DFT results

formula; symmetry; method; remark; result
TaNb2WS8; P-6m2; rev-vdW-DF2; -; "unit cell volume 228.7 Å³; number of atoms in the cell 12"
GdLaPt4; F-43m; PET-OMat-S (machine-learned potential); -; unit cell volume (24 atoms) 474.3 Å³
MnP-type PdGe; Pnma; DFT-HSE06; -; "unit cell volume 128.0 Å³; number of atoms in the cell 8"
HfVTi3S10; P3m1; rev-vdW-DF2; -; "unit cell volume 285.3 Å³; number of atoms in the cell 15"
SiPtGe; Pnma; DFT-r2SCAN; -; "unit cell volume (Z = 4) 213.1 Å³; volume per atom 17.76 Å³"
Ru3Ge; P63/mmc; DFT-r2SCAN; -; unit cell volume (8 atoms) 109.9 Å³
NbSi5C6; P3m1; DFT-r2SCAN; -; "unit cell volume 131.8 Å³; number of formula units Z 1"
MgMnRh4Al2; P4/mmm; DFT-r2SCAN; -; "unit cell volume 109.2 Å³; number of atoms in the cell 8"
Cs2MoZnF6; Fm-3m; MACE-MPA-0 (machine-learned potential); -; "unit cell volume 984.0 Å³; number of formula units Z 4; volume per atom 24.60 Å³"
HfWSi; Fmmm; DFT-r2SCAN; -; unit cell volume (Z = 8) 384.6 Å³
AuCu4Ni2; P-1; EAM (force field); -; "unit cell volume 85.89 Å³; number of formula units Z 1; volume per atom 12.27 Å³"
MgZnSi2O6; R3; MACE-MPA-0 (machine-learned potential); -; unit cell volume (hexagonal axes, 30 atoms) 275.4 Å³
Cu3In; P63/mmc; SevenNet-l3i5 (machine-learned potential); -; "unit cell volume 114.6 Å³; number of formula units Z 2"
CaHgSe2; R-3m; DFT-r2SCAN; -; "unit cell volume (hexagonal axes) 303.1 Å³; number of atoms in the cell 12"
IrSF; R3m; r2SCAN+rVV10; -; unit cell volume (hexagonal axes, 9 atoms) 141.7 Å³
NaThGeH; P-6m2; DFT-r2SCAN; -; "unit cell volume 73.84 Å³; number of atoms in the cell 4; volume per atom 18.46 Å³"
Mn2B; Fddd; DFT-r2SCAN; -; "unit cell volume 411.1 Å³; number of formula units Z 16"
BaSrCoVO6; F-43m; DFT-PBEsol; -; "unit cell volume (Z = 4) 445.3 Å³; volume per atom 11.13 Å³"
Ag4SiGeS6; P21; DFT-r2SCAN; -; "unit cell volume 523.0 Å³; number of atoms in the cell 24"
Na3H2F; P-3m1; vdW-DF-cx; -; "unit cell volume 83.24 Å³; number of atoms in the cell 6"
SrCa2Ti2O7; Cmc21; DFT-r2SCAN; -; "unit cell volume 586.1 Å³; number of formula units Z 4"
SrAu5; P6/mmm; DFT-r2SCAN; -; unit cell volume (6 atoms) 127.9 Å³
MgTiIrRh; F-43m; DFT (LDA); -; unit cell volume (16 atoms) 224.7 Å³
MnVAs2Br2; Pm; SevenNet-0 (machine-learned potential); doubtful: it relaxed to a cell whose proportions differ from the given one's by over 8%; "unit cell volume (6 atoms) 122.9 Å³; volume per atom 20.48 Å³"